First-principles data

compound  space group  method  result
Y2MgPtO6  R3  r2SCAN  first-neighbor distance r(Mg–O) 2.02 Å; first-neighbor distance r(Pt–O) 2.02 Å; first-neighbor distance r(Y–O) 2.23 Å
Dy3Pt2Ga9  Immm  r2SCAN  NN Ga–Ga separation 2.49 Å; first-neighbor distance r(Pt–Ga) 2.53 Å; first-neighbor distance r(Dy–Ga) 3.00 Å
Ba3S4Br2  C2/c  r2SCAN+rVV10  NN S–S separation 2.10 Å; first-neighbor distance r(Ba–S) 3.10 Å; first-neighbor distance r(Ba–Br) 3.30 Å
Mn2Pt9Sb  P4/mmm  r2SCAN  first-neighbor distance r(Mn–Pt) 2.75 Å; NN Pt–Pt separation 2.76 Å; first-neighbor distance r(Pt–Sb) 2.79 Å
C6O2F4  P21/c  r2SCAN+rVV10  first-neighbor distance r(C–O) 1.22 Å; first-neighbor distance r(C–F) 1.32 Å
Zr10C9  C2/c  r2SCAN  first-neighbor distance r(Zr–C) 2.22 Å
Eu2FeSbO6  C2/m  r2SCAN+U  first-neighbor distance r(Sb–O) 1.97 Å; first-neighbor distance r(Fe–O) 2.08 Å; first-neighbor distance r(Eu–O) 2.41 Å
V4AlSn  Cmmm  r2SCAN  NN V–V separation 2.56 Å; first-neighbor distance r(V–Al) 2.77 Å; first-neighbor distance r(V–Sn) 2.77 Å